When HgIn2Te4 [I-42m] is calculated with rev-vdW-DF2, the lattice constant a is 6.247 Å and the lattice constant c is 12.688 Å. Experiment gives it a = 6.186, c = 12.37 Å (defect stannite).
When Hf<sub>3</sub>Nb<sub>3</sub>Al<sub>2</sub> [Pmmm, #47] is calculated with r2SCAN, the elastic constant (C44) is 73.0 GPa, the elastic constant (C55) is 100 GPa and the elastic constant (C66) is 60.2 GPa.